DFT results

We ran r²SCAN on Sc6AsP3 (P2_1/m) and found that its D(E_F) is 0.60 per eV per atom.